crystal  space group  case  functional  remark  result
BeHg₃S₄  I-42m  -0.5% biaxial strain in the (001) plane  r2SCAN  -  minimum optical phonon frequency ω_min at the Γ point (imaginary modes negative) 26.90 cm⁻¹
BiCaF₅  C2/c  -  r2SCAN  -  calculated min. direct gap (incl. SOC) 3.78 eV
Mg₃O₄V  Cmmm  -  r2SCAN  doubtful: two programs disagree under PBEsol  maximum atom-resolved spin moment 2.536 μB
VSbO2F6  P-1  -  r2SCAN+rVV10  -  bulk modulus 17 GPa
ordered W₀.₂₅Mo₀.₇₅Se₂  P-6m2  -3% biaxial strain in the (0001) plane, other dimensions held  MACE-MPA-0+D3(BJ) (machine-learned potential)  -  ΔE vs. the undeformed cell 27.88 meV atom⁻¹; average in-plane stress (tensile positive) -7.805 GPa
Al₂FeLaZn  P4/mmm  -  r2SCAN + SOC  -  magnetic anisotropy constant K 0.18 MJ/m³; magnetocrystalline anisotropy energy 0.11 meV per magnetic atom
AlAuCa₂  Amm2  -  r2SCAN  -  hyperbolic window width 0.00 eV; mean imaginary part of the interband dielectric function from 800 to 2500 nm 26
AcAl₃EuO₇  P2₁  -  r2SCAN  -  spin splitting between the valence band edges 4.74 eV; opposite-spin CBM relative to the overall CBM 0.09 eV
O₉P₂VZn₂  I4cm  P 2p level, reference: CoP, in space group 62  r2SCAN  -  EB measured from E_VBM 132.71 eV; core-level shift 3.21 eV; initial-state contribution to the core-level shift 0.52 eV; relaxation contribution to the binding energy shift 2.69 eV
Ga₃N₄Y  Pmm2  -  r2SCAN  -  average volume per atom 13 A^3/atom
Br₅CoCs₃  I4/mcm  -  HSE06  -  calculated band gap Eg 4.0 eV
AuInS₂  P6₃/mmc  electrons in the conduction band  r2SCAN + SOC  -  maximum PF/τ at 300 K with a Seebeck coefficient of at least 100 μV/K in magnitude 2.6 ×10¹⁰ W/(m K² s); maximum PF/τ at 600 K with a Seebeck coefficient of at least 100 μV/K in magnitude 21 ×10¹⁰ W/(m K² s)
Au₅Ba₂Br₁₀Rb₁₃  P1  close pair  r2SCAN  doubtful: the reference from which the result counts may be unsound  binding energy Eb of the defect pair (negative for attraction) 0.504 eV
Al₇La₂Ni  I4₁md  -  r2SCAN  -  imaginary dielectric function ε2 (interband only) at 0.5 eV 79; imaginary dielectric function ε2 (interband only) at 0.75 eV 49; imaginary dielectric function ε2 (interband only) at 1 eV 45; imaginary dielectric function ε2 (interband only) at 1.25 eV 37; imaginary dielectric function ε2 (interband only) at 1.5 eV 33; imaginary dielectric function ε2 (interband only) at 2 eV 25
Ba₅F₂₀Nb₃O₃  P6₃/m  -  r2SCAN  -  B/G 2.27; longitudinal wave velocity 4.19 km/s; transverse acoustic velocity 2.21 km/s; Debye-averaged speed of sound 2.47 km/s; Debye temperature (ΘD) 295 K; κph,min 0.77 W/(m K)
CrO₆Pu  C2  -  r2SCAN+rVV10  -  energy per unit area required to peel a layer from the bulk 18.8 meV/Å²; E_exf per atom 61 meV atom⁻¹; single-layer ionisation potential 8.14 eV